We ran r²SCAN+rVV10 on bcc Li (110) grown on cubic Mo₃Ga (110), fit 4 and found that its W_sep is 2.38 J m⁻², its smallest cross-interface atomic separation is 2.62 angstrom and its work function of Li minus that of Mo₃Ga is -0.621 eV.

We ran r²SCAN+U on Na₅Fe₃F₁₄ [P2₁/c] and found that its elastic stiffness constant C11 is 87.0 GPa, its elastic stiffness constant C12 is 10.4 GPa, its elastic stiffness constant C13 is 29.3 GPa, its elastic stiffness constant C22 is 90.2 GPa, its elastic stiffness constant C23 is 32.4 GPa and its elastic stiffness constant C33 is 66.9 GPa.